LaCoAs (space group I41md, tetragonal) | HSE06 | ΔE_f -0.75 eV per atom